First-principles data

Q: What does PBEsol give for the (10-10) 2H-CuAlO2 surface (#194) (12.3 Å thick layer)?
A: The surface ionization energy is 4.9 eV.

Task: estimate the optB88-vdW result for monoclinic Pd2InF8 (#12).
Answer: density of states within about 0.4 eV of the Fermi level 0.240 states/eV per atom

Task: estimate the HSE06 result for the N_i–Ge_Al complex in 2H-AlN.
Answer: binding energy (positive if they attract) (Ge_Al(+1) + N_i(+1) → Ge_Al–N_i(+2)) -0.86 eV, binding energy (positive if they attract) (Ge_Al(+1) + N_i(0) → Ge_Al–N_i(+1)) 0.02 eV, binding energy (positive if they attract) (Ge_Al(+1) + N_i(-1) → Ge_Al–N_i(0)) 0.82 eV and binding energy (positive if they attract) (Ge_Al(-1) + N_i(-1) → Ge_Al–N_i(-2)) 1.30 eV

Q: What does r2SCAN give for tetragonal LuTi2InC (#123) (cell parameters taken from ScTi2InC)?
A: The lowest optical phonon at the zone centre (negative if imaginary) is 119.2 cm⁻¹.

Q: What does r2SCAN give for tetragonal Ni2Rh9Ir (#123)?
A: The states at Fermi level with spin-orbit coupling is 1.02 per eV per atom and the cohesive energy with spin-orbit coupling is 5.22 eV/atom.

Q: What does r2SCAN+rVV10 with HSE06 band edges give for a H_i center in anti-CdCl2-type Cs2O (remark: further charges may be stable)?
A: The transition level above valence band (+1/-1) is 2.20 eV and the transition level below conduction band (+1/-1) is 0.07 eV.

Q: What does r2SCAN+rVV10 give for monoclinic CrIBr2 (#5) ((100)-layered antiferromagnetic order)?
A: The volume is 30 Å³/atom.

Q: What does r2SCAN+rVV10 shifted to the HSE06 gap give for Cs2(C6HO4Cl2)2(C6H2O4Cl2)·6H2O (P-1)?
A: The calculated onset above band gap is 0.00 eV, the onset of direct absorption at 10 per μm is 2.05 eV and the efficiency of an ideal solar cell 0.5 μm thick by direct absorption is 21.9 %.

Task: estimate the r2SCAN result for tetragonal LaMn2Ge2 (#139).
Answer: mean Bader charge (La) 1.50 e, mean Bader charge (Mn) 0.44 e and mean Bader charge (Ge) -1.20 e

Q: What does HSE06+D3 give for tetragonal CuAlGe2P4 (#121) (remark: without LO-TO splitting)?
A: The highest zone-center phonon frequency is 473 cm-1.

Task: estimate the r2SCAN+U result for monoclinic La4Mn5Si4O22 (#12).
Answer: net magnetic moment 0.0 μB/atom

Task: estimate the r2SCAN result for GdLaO3 (P63/mmc).
Answer: hole mass (harmonic mean over directions) 1.825 m_e and largest spin moment on one atom 6.748 μB

Q: What does r2SCAN give for orthorhombic SrCoNi (#74)?
A: The mean Bader charge (Sr) is 1.17 e, the mean Bader charge (Co) is -0.45 e and the mean Bader charge (Ni) is -0.72 e.

Q: What does r2SCAN give for tetragonal La2PdPt3Ge4 (#115)?
A: The quadrupole coupling size (Pd) is 58.5 MHz and the highest NQR line (Pd) is 17.6 MHz.

Task: estimate the r2SCAN result for orthorhombic Nb12RuAl3 (#47).
Answer: permittivity at 633 nm (ε1) -7.9 and permittivity at 633 nm (ε2) 32

Task: estimate the HSE06 with r2SCAN's spin-orbit shift result for MoSSe on Mo0.25W0.75Se2.
Answer: calculated lower sheet's gap 1.74 eV and calculated upper sheet's gap 1.94 eV

Q: What does r2SCAN+U give for trigonal Ag2FeScO4 (#164)?
A: The field gradient Vzz (Ag) is -18.7 ×10²¹ V/m², the field gradient's asymmetry (Ag) is 0.00, the field gradient Vzz (Fe) is 4.78 ×10²¹ V/m², the field gradient's asymmetry (Fe) is 0.00, the field gradient Vzz (Sc) is 2.83 ×10²¹ V/m² and the field gradient's asymmetry (Sc) is 0.00.

Q: What does r2SCAN+rVV10 give for monoclinic TlThSe2Cl (#11)?
A: The distance to the next valence band is 0.10 eV.

Q: What does r2SCAN give for rhombohedral AgAu3Zn4 (#166)?
A: The permittivity at 633 nm (ε1) is -11 and the permittivity at 633 nm (ε2) is 8.5.

Q: What does r2SCAN give for tetragonal Zn3Al (#123)?
A: The interband ε2 (3 eV) is 11 and the interband ε2 (5 eV) is 1.5.

Task: estimate the r2SCAN+rVV10 result for Ni(NH3)4(SCN)2 (C2/m).
Answer: formation energy -0.3 eV/atom

Q: What does r2SCAN with HSE06 band edges give for an O_i center in monoclinic Sr3B6O11F2 (#4)?
A: The transition level above valence band (-1/-2) is 2.79 eV and the transition level below conduction band (-1/-2) is 4.45 eV.

Q: What does PET-MAD-S 1.6 (machine-learned potential) give for trigonal Ga4AlBP6 (#156)?
A: The elastic constant C44 is 50.46 GPa, the Poisson's ratio (Hill average) is 0.240, the Vickers hardness (empirical estimate) is 8.358 GPa, the longitudinal speed of sound in a polycrystal is 6.613 km/s, the transverse speed of sound in a polycrystal is 3.867 km/s and the elastic Debye temperature is 480.3 K.

Q: What does r2SCAN+rVV10 give for Ba(OH)2·H2O (Pmc21)?
A: The field gradient Vzz (Ba) is -11.2 ×10²¹ V/m², the field gradient's asymmetry (Ba) is 0.63, the quadrupole coupling size (Ba) is 64.1 MHz and the highest NQR line (Ba) is 34.1 MHz.

Q: What does r2SCAN give for triclinic MnFe4Ga (#2)?
A: The formation energy is 0.0 eV/atom.

Q: What does r2SCAN give for orthorhombic V3Ru2Pt3 (#71)?
A: The shear modulus is 116 GPa, the Young's modulus is 298 GPa, the Poisson ratio is 0.29, the density is 13.8 g/cm³, the hydrostatic bulk modulus is 234 GPa and the universal anisotropy index is 0.90.

Q: What does r2SCAN give for tetragonal TiMo8 (#139)?
A: The elastic constant (C11) is 450 GPa, the elastic constant (C12) is 152 GPa, the elastic constant (C13) is 151 GPa, the elastic constant (C33) is 460 GPa, the elastic constant (C44) is 94.8 GPa and the elastic constant (C66) is 92.3 GPa.

Q: What does HSE06 give for the (010) facet of triclinic RbZn2(HPO4)(PO4) (#2) (outermost layer O, subsurface ZnO, from the bulk band edges)?
A: The surface ionization energy is 7.7 eV.

Task: estimate the r2SCAN result for monoclinic Ni3Cu2Zn4 (#12).
Answer: bulk modulus 159 GPa

Task: estimate the HISS result for hexagonal MgNi2Te3 (#182).
Answer: density of states within about 0.4 eV of the Fermi level 0.387 states/eV per atom

Task: estimate the r2SCAN result for cubic Tb2Sn2O7 (#227).
Answer: highest polar longitudinal frequency 695 cm-1

Q: What does HSE06+D3 give for SeO2 (P212121) (+1.2% shear strain between [100] and [001]) (remark: doubtful)?
A: The mean electron effective mass is 1.46 m_e.